First-principles data

According to r²SCAN, Rh4Sb3As (space group Pm) has a ρλ product along the least favorable axis of 27.8 ×10⁻¹⁶ Ω m². At the r²SCAN level, the lithium lanthanum germanide LiLaGe₂ (space group Pnma) shows a phonon cutoff energy of 48 meV. According to r²SCAN, the lanthanum palladium oxide La₄Pd₂O (space group I4/mmm) has a volume per atom of 26.2 Å³/atom. At the r²SCAN level, the (112̄2) surface plane of strontium lanthanum germanide Sr₂La₃Ge₃ (space group P6₃/mcm) shows a γ_surf of 0.79 J m⁻². According to r²SCAN, CeRuAl intermetallic (space group Pnma) has a volume per atom of 19.4 Å³/atom. According to r2SCAN+rVV10, LaCuO₂(011̄2) (R3̄m)/BaMg₂P₂(0001) (P3̄m1) has a work of separation of 1.11 J m⁻², a shortest interatomic distance across the interface of 1.96 angstrom and an interface dipole potential step ΔV of -0.57 eV. According to r2SCAN+rVV10, glassy (HfO₂)₀.₅₆₅(SiO₂)₀.₂₅₉(Al₂O₃)₀.₁₂₄(La₂O₃)₀.₀₅₃ (remark: a learned potential made the glass) has a dens. of 6.419 g/cm^3, a Young's modulus of 119.937 GPa, an average coordination number of the cations of 5.509, an average bond length of 2.025 angstrom and a formation energy per atom (E_form) of -3.463 eV per atom. At the r²SCAN level, Ba₂Ag₂CuMgF₁₄ (space group C2/c) shows a volume per atom of 13.5 Å³/atom.